DFT results

r2SCAN gives Sr2Pb3 (P4/mbm) a theoretical electronic band gap of 0.0 eV.

r2SCAN predicts that Rb3K3ZnF8 (R-3m) has an E above hull of 42 meV/atom, a cohesive energy of 3.73 eV atom⁻¹ and a ρ of 3.22 g/cm3.

r2SCAN+rVV10 gives Sn$_{8}$CuPb$_{27}$Te$_{36}$ (Pm, #6) a net magnetic moment μ of 0.0 μ_B/atom.

r2SCAN+rVV10 gives Cmcm TiSi2(010) on I4/mmm Ca4Bi2O(001) (remark: this method failed a lab check: work of separation) a work of separation of 1.06 J m⁻².

r2SCAN predicts that Ga$_{5}$Pd$_{2}$La$_{4}$ (P2/m, #10) has an elastic constant C$_{46}$ of -3.4 GPa.

r2SCAN+rVV10 gives IrF$_{2}$I$_{2}$ (Cmmm, #65) a density of states within about 0.4 eV of the Fermi energy of 0.280 states/eV per atom.

PBEsol+DMFT gives B2 PdMn (under biaxial strain of -2.4% in the (001) plane) (remark: not the ground state) a largest paramagnetic-state d-shell local moment at long times of 3.991 μB and a maximum short-time (τ = 0) d-shell moment of 4.066 μB.

r2SCAN predicts that CoSi$_{4}$ (I4/mmm, #139) has a bulk elastic modulus of 155 GPa.

r2SCAN predicts that the RuTiO$_{4}$(100) surface (Cmmm, #65) (O termination above TiRuO$_{2}$) has an azimuthally averaged tensile surface stress of 1.1 N/m.

HSE06 predicts that $\mathrm{Ga_{i}}$ in β-Ga$_{2}$Se$_{3}$ (Cc, #9) (remark: further charges may be stable) has a (+1/+3) charge transition level above the VBM of 1.06 eV, a (+1/+3) charge transition level below the CBM of 1.05 eV, a (-1/+1) charge transition level above the VBM of 2.08 eV and a (-1/+1) charge transition level below the CBM of 0.03 eV.

HSE06 predicts that the K$_{2}$CdCr$_{2}$O$_{8}$·2H$_{2}$O(110) surface (P$\bar{1}$, #2) (O termination above O and H, from the bulk band edges) has an E$_{vac}$ − E$_{VBM}$ of 8.1 eV.

HSE06 predicts that Sb2O5 (Pbam) has a theoretical electronic band gap of 1.1 eV. Measurements on Sb2O5 (phase not stated) find a band gap of 3.0 eV (anodic passive film on the metal).